First-principles data

ZrNiSi2 (P4mm, no. 99) by DFT (PBEsol) → volume of the unit cell (4 atoms) 58.38 Å³
ZrTa3Si2C6 (P3m1) by DFT (r2SCAN) → volume of the conventional unit cell 159.1 Å³, number of atoms in the cell 12, volume per atom 13.26 Å³
Ta5NbN6 (Imm2, no. 44) by DFT (r2SCAN) → unit cell volume (Z = 2) 272.7 Å³, volume per atom 11.36 Å³
Sb2SSe2 (C2/m, no. 12) by r2SCAN+rVV10+SOC → volume of the unit cell (Z = 2) 261.3 Å³
Hf3C2N (Immm) by DFT (PBEsol) → volume of the conventional unit cell (12 atoms) 143.1 Å³
Ca3MoO6 (R-3, no. 148) by r2SCANh → conventional cell volume (hexagonal axes) 823.2 Å³, number of atoms in the cell 60
CsK2PbCl5 (Immm, no. 71) by r2SCAN+rVV10 → cell volume V 630.9 Å³, number of formula units Z 2
CsYbI3 (Pnma, no. 62) by DFT (r2SCAN) → cell volume V 916.5 Å³, number of atoms in the cell 20
C7H6N4S (P-1, no. 2) by r2SCAN+D3(BJ) → cell volume 383.2 Å³, number of atoms in the cell 36
Pd8In2Se (P4/mmm) by DFT (r2SCAN) → unit cell volume 179.2 Å³, number of formula units Z 1, volume per atom 16.29 Å³
La3Y2 (R-3m, no. 166) by DFT (PBEsol) → unit cell volume (hexagonal axes) 492.8 Å³, number of formula units Z 3
Y4Ga3Si (Cm, no. 8) by DFT (PBEsol) (remark: doubtful: it relaxed to a cell whose proportions differ from the given one's by over 8%) → unit-cell volume 361.9 Å³, number of atoms in the cell 16
GeSe (P3m1, no. 156) by r2SCAN+rVV10 (remark: doubtful: it relaxed to a cell whose proportions differ from the given one's by over 8%) → cell volume (Z = 1) 52.68 Å³, volume per atom 26.34 Å³
Pb3SnTe4 (Pm-3m, no. 221) by r2SCAN+rVV10 → cell volume V 268.9 Å³, number of formula units Z 1
CaMgZn4N4 (P-3m1, no. 164) by DFT (r2SCAN) → unit-cell volume (Z = 1) 115.5 Å³
TaSi5C6 (R3) by PET-OMAD-S (machine-learned potential) → cell volume V (hexagonal axes, Z = 3) 395.8 Å³
TiCoAl2 (Fm-3m, no. 225) by DFT (PBE) → unit cell volume (16 atoms) 222.7 Å³, volume per atom 13.92 Å³
BeHgGe2As4 (Aem2) by PET-OMAD-S (machine-learned potential) → unit cell volume (32 atoms) 711.6 Å³
CuTe2Cl (P21/c, no. 14) by SevenNet-l3i5+D3(BJ) (machine-learned potential) → conventional cell volume (16 atoms) 411.3 Å³, volume per atom 25.71 Å³
MgCuP (Pnma, no. 62) by DFT-LDA → cell volume V (12 atoms) 170.1 Å³
NbNi3 (P21/m) by DFT (r2SCAN) → cell volume 192.8 Å³, number of atoms in the cell 16
Sr2TiFeO6 (P4/mmm, no. 123) by DFT (PBEsol) → unit cell volume 112.5 Å³, number of atoms in the cell 10
Li2Pd2Be (I4/mmm, no. 139) by DFT (r2SCAN) → cell volume (Z = 2) 134.1 Å³
ordered Ba0.5Sr0.5ZnOS (Amm2, no. 38) by DFT (r2SCAN) → unit cell volume (16 atoms) 296.9 Å³
InBiSi2O7 (C2, no. 5) by DFT (PBEsol) → volume of the unit cell (22 atoms) 281.9 Å³, volume per atom 12.81 Å³
CuAuSe (I41/a) by r2SCAN+rVV10 → unit-cell volume 1088 Å³, number of formula units Z 16
La2GaTe (Cmcm) by DFT (r2SCAN) → cell volume 505.0 Å³, number of atoms in the cell 16, volume per atom 31.56 Å³
FeCo2Pt (Fm-3m, no. 225) by DFT-LDA → unit-cell volume 187.8 Å³, number of atoms in the cell 16
WGeSi (Fdd2, no. 43) by r2SCAN+rVV10 → unit cell volume (Z = 8) 338.8 Å³, volume per atom 14.12 Å³
BeSnSb2 (I-42d, no. 122) by DFT (PBEsol) → volume of the conventional unit cell (16 atoms) 440.8 Å³
WCo2Ni (I-4m2) by EAM (force field) → unit cell volume (Z = 2) 96.76 Å³
SiPb (I-4m2) by CHGNet 0.3.0 (machine-learned potential) (remark: doubtful: it relaxed to a cell whose proportions differ from the given one's by over 8%) → unit cell volume (4 atoms) 104.8 Å³